Crystal, Symmetry, System, Theory, Remark, Result
orthorhombic BaF2, Pnma, "V_F center, site 4c at 0.47 0.25 0.83", r2SCAN with HSE06 band edges, -, trap level Et − Ev (1+/0) 6.75 eV; trap depth Ec − Et (1+/0) 2.37 eV; trap level Et − Ev (0/1−) 8.14 eV; trap depth Ec − Et (0/1−) 0.98 eV
wurtzite GaN, P63mc, O on N's site next to interstitial N, DFT-r2SCAN, O_N–N_i(-2) has rearranged away from the named sites, trap level Et − Ev (0/2−) 2.15 eV
BiSiTe3, R-3, I_Te center, r2SCAN+rVV10 with HSE06 band edges, -, trap level Et − Ev (1+/0) 1.10 eV; trap depth Ec − Et (1+/0) 0.14 eV; trap level Et − Ev (0/1−) 1.16 eV; trap depth Ec − Et (0/1−) 0.07 eV
rhombohedral TiBaO3, -, Ru_Ti center, DFT-HSE06, -, trap level Et − Ev (3+/2+) 0.25 eV; trap depth Ec − Et (3+/2+) 3.95 eV; trap level Et − Ev (2+/1+) 0.59 eV; trap depth Ec − Et (2+/1+) 3.62 eV; trap level Et − Ev (1+/0) 1.97 eV; trap depth Ec − Et (1+/0) 2.23 eV
VMgBiO5, P21/c, v_Bi center, DFT-HSE06, further charges may be stable, trap level Et − Ev (2+/1+) 1.05 eV; trap depth Ec − Et (2+/1+) 3.35 eV; trap level Et − Ev (1+/0) 1.33 eV; trap depth Ec − Et (1+/0) 3.06 eV; trap level Et − Ev (0/1−) 1.61 eV; trap depth Ec − Et (0/1−) 2.79 eV
ordered ZnTe0.5Se0.5, P3m1, Se_i center, r2SCAN+rVV10 with HSE06 band edges, further charges may be stable, trap level Et − Ev (0/2−) 1.36 eV; trap depth Ec − Et (0/2−) 0.14 eV
Ta2SnO6, C2/c, H_i center, DD-RSH-CAM, -, trap level Et − Ev (1+/1−) 2.77 eV; trap depth Ec − Et (1+/1−) 0.72 eV
AcCl3, P63/m, Se on Cl's site, DFT-HSE06, further charges may be stable, trap level Et − Ev (0/1−) 2.77 eV; trap depth Ec − Et (0/1−) 3.60 eV